Simulation summary

[r²SCAN+U] V₃Fe₄O₁₂ in R3̄: magnetic moment per atom = 0.0 μ_B/atom
[r²SCAN+rVV10] ZrTiTe3 in Cmc21: magnetic moment per atom = 0.4 μ_B/atom
[r²SCAN] antiperovskite Mn4N in Pm-3m: magnetic moment per atom = 1.2 μ_B/atom; vs experiment: saturation moment per atom = 0.2 μB
[r²SCAN] AlCu₃Ni₆ in P2₁/m: magnetic moment per atom = 0.2 μ_B/atom
[r²SCAN] Al₂BeThYSi₃ in P3m1: magnetic moment per atom = 0.0 μ_B/atom
[r²SCAN] Ti₄CO₄ in C2/m: magnetic moment per atom = 0.0 μ_B/atom
[r²SCAN+U] CaLaFeVO6 in P1: magnetic moment per atom = 0.0 μ_B/atom
[r²SCAN+U] MoTaMgO₆ in P4₂nm: magnetic moment per atom = 0.1 μ_B/atom
[r²SCAN+SOC] GaMnIr₂ in P4/mmm: magnetic moment per atom = 1.1 μ_B/atom
[r²SCAN] La₄CaO₆ in C2/m: magnetic moment per atom = 0.0 μ_B/atom
[r²SCAN] LuScB₂O₆ in R3̄: magnetic moment per atom = 0.0 μ_B/atom
[r²SCAN+U] RaPuO₄(OH)·H₂O in P1̄: magnetic moment per atom = 0.0 μ_B/atom
[r²SCAN+rVV10] HfPb₂S₄ in Pbam: magnetic moment per atom = 0.0 μ_B/atom
[r²SCAN] IrPb₂TlO₈ in Cmmm: magnetic moment per atom = 0.0 μ_B/atom
[r²SCAN] Nd₂La₃Ge₃ in P6₃/mcm (remark: 4f moments left out): magnetic moment per atom = 0.3 μ_B/atom
[r²SCAN] Al₄MoC₃ in P6₃/mmc: magnetic moment per atom = 0.0 μ_B/atom